Simulation summary

At the PET-OMat-S+D3(BJ) (machine-learned potential) level, Li2AcBSe4 [I-42m] shows a unit cell volume (Z = 2) of 331.6 Å³.
At the r2SCAN level, L10 MnIr [P4/mmm] shows a unit cell volume of 27.10 Å³ and a number of atoms in the cell of 2.
At the r²SCAN+U level, Ni2WO5 [P-1] shows a unit-cell volume (64 atoms) of 673.9 Å³ and a volume per atom of 10.53 Å³.
At the r²SCAN+rVV10 level, tetragonal MgAl₂Se₄ [I-4] shows a cell volume V (14 atoms) of 351.5 Å³.